DFT results

[HSE06] Ca3Ta2O3S4 (P63): unit cell volume = 449.3 Å³, number of atoms in the cell = 24
[PBE] NiCu4 (C2/m): unit cell volume (Z = 2) = 117.1 Å³
[r²SCAN] Au8Ge5P11 (P1): unit cell volume (24 atoms) = 468.2 Å³
[MACE-MPA-0 (machine-learned potential)] BaLa2HfO6 (R32): unit cell volume (hexagonal axes, Z = 3) = 530.4 Å³
[MS0] MnIrCoGe (F-43m): unit cell volume (16 atoms) = 204.8 Å³, volume per atom = 12.80 Å³
[LDA] K2NaLiZn2S4 (C222): unit cell volume = 402.9 Å³, number of formula units Z = 2, volume per atom = 20.15 Å³
[PBEsol] V3B4 (Immm): unit cell volume (Z = 2) = 116.7 Å³
[r2SCAN+rVV10] InGa3As3N (Pm): unit cell volume (Z = 1) = 163.7 Å³, volume per atom = 20.47 Å³
[PET-OMat-S (machine-learned potential)] GeC7 (P-43m): unit cell volume (Z = 1) = 57.73 Å³
[LDA] WIrO4 (Cmmm): unit cell volume (Z = 2) = 129.7 Å³, volume per atom = 10.81 Å³
[PBE+D3(BJ)] MoPtS4 (P2/m): unit cell volume = 107.3 Å³, number of formula units Z = 1
[RPBE] Pb7Bi4Se13 (C2/m) (remark: it relaxed far from the starting structure): unit cell volume (48 atoms) = 1566 Å³
[N12] Mo3In (Pm-3n): unit cell volume = 130.4 Å³, number of atoms in the cell = 8, volume per atom = 16.30 Å³
[MACE-MPA-0 (machine-learned potential)] CoNi2Ga6 (P-3m1): unit cell volume (9 atoms) = 138.7 Å³, volume per atom = 15.41 Å³
[r²SCAN] LiYC (Cmcm): unit cell volume (Z = 4) = 175.6 Å³, volume per atom = 14.63 Å³
[PBEsol] Sc2ZnAl (Fm-3m): unit cell volume (16 atoms) = 295.5 Å³
[optB88-vdW] CdGePBi (I2_12_12_1): unit cell volume = 462.0 Å³, number of formula units Z = 4
[r²SCAN] BiRu2O7 (I2_12_12_1): unit cell volume = 528.4 Å³, number of formula units Z = 4, volume per atom = 13.21 Å³
[PBE] ScBi2FeO6 (R3): unit cell volume (hexagonal axes) = 407.3 Å³, number of atoms in the cell = 30
[HSE06] Rb5LiSbAs (R3m): unit cell volume (hexagonal axes) = 953.0 Å³, number of formula units Z = 3, volume per atom = 39.71 Å³
[r2SCAN+rVV10] La2Sb (I4/mmm): unit cell volume (12 atoms) = 389.9 Å³, volume per atom = 32.49 Å³
[PET-OMat-S (machine-learned potential)] Ca4Cd3HgGe4 (I-42m): unit cell volume = 587.1 Å³, number of formula units Z = 2, volume per atom = 24.46 Å³
[TPSSh] NbOsSb (F-43m): unit cell volume (Z = 4) = 235.8 Å³
[PBEsol] Co4AgSe8 (F-43m): unit cell volume = 989.4 Å³, number of atoms in the cell = 52
[r²SCAN] FeRh2Al3 (P4/mmm): unit cell volume (Z = 1) = 75.58 Å³, volume per atom = 12.60 Å³
[LDA] RuSi (P4/nmm): unit cell volume = 51.36 Å³, number of atoms in the cell = 4
[r²SCAN] CeNi2 (Fd-3m): unit cell volume = 361.2 Å³, number of formula units Z = 8, volume per atom = 15.05 Å³
[PBE] K3SmGa3B12S12I (P6_322): unit cell volume = 1382 Å³, number of formula units Z = 2
[r²SCAN] WHfSi2 (P2_1/m): unit cell volume = 124.0 Å³, number of atoms in the cell = 8
[r²SCAN] BeSi2C2 (R3m): unit cell volume (hexagonal axes, Z = 3) = 174.0 Å³, volume per atom = 11.60 Å³
[PET-OMAD-S (machine-learned potential)] Ti6AlGaC2 (Fm-3m): unit cell volume = 563.0 Å³, number of formula units Z = 4
[HISS] MnPd2Pt2Zn3 (Pmmm): unit cell volume = 115.4 Å³, number of atoms in the cell = 8, volume per atom = 14.43 Å³